GeSi15C16 in No. 111, temperature: 300, carriers: electrons, doping: 19 by r²SCAN → polar optical phonon (POP) fraction of intrinsic electron scattering at room temperature 84 %, intrinsic electron–polar-phonon scattering rate at room temperature 1.2 per ps, ε_inf specified in the AMSET settings 6.6, εs (AMSET input) 9.9, effective polar optical phonon energy ħω_po 119 meV, longitudinal modulus used as AMSET input 492 GPa